Simulation summary

Calculations on Y3Zn2 (P4/mmm) with r²SCAN yield a bulk modulus of 56 GPa.
With r2SCAN with spin–orbit coupling, we obtain for electrons in Li2BaMg2Ge2 (R-3m) (remark: The undoped crystal's own electrons and holes change the coefficient by 10 μV/K or more up to 10²⁰ per cm³ at 300 K, up to 10²⁰ at 600 K and up to 10²⁰ at 900 K, and the second set's often at heavier doping and lower temperature too. Those values hang on the overlap, and on giving electrons and holes the same relaxation time. r2SCAN can close a real gap. HSE06 gives these bands no gap) a maximum power factor divided by relaxation time at 300 K of 7.1 ×10¹⁰ W/(m K² s), a maximum power factor divided by relaxation time at 600 K of 21 ×10¹⁰ W/(m K² s) and a maximum power factor divided by relaxation time at 900 K of 37 ×10¹⁰ W/(m K² s).